{"compound": "tetragonal SiS2", "system": "temperature: 300", "method": "r2SCAN", "κ_L along the highest-κ direction at 300 K (r2SCAN, BTE) [W/m-K]": 16.54, "κ_L (avg., isotopically pure, 300 K, r2SCAN-BTE) [W/m-K]": 14.77, "four-phonon (4ph) share of scattering among the phonons responsible for heat transport at 300 K from the Peierls–Boltzmann equation in r2SCAN [%]": 10.0, "cutoff MFP giving half of the total lattice thermal conductivity at 300 K by the BTE with the r2SCAN meta-GGA [nm]": 45.7, "r2SCAN phonon thermal conductivity in the a direction at 300 K from Boltzmann transport theory [W/m-K]": 13.47, "r2SCAN lattice thermal conductivity κ_L in the b direction at 300 K from the phonon Boltzmann equation [W/m-K]": 13.47}
{"compound": "orthorhombic Ba2Ge2Te5", "space_group": "Pna21, #33", "method": "r2SCAN+rVV10", "κ_L along the highest-κ direction at 300 K (r2SCAN, BTE) [W/m-K]": 0.90}